{"formula": "MgSiN2", "sg": "R-3m, no. 166", "xc": "HSE06", "total spin moment [μB/formula unit]": 0.00}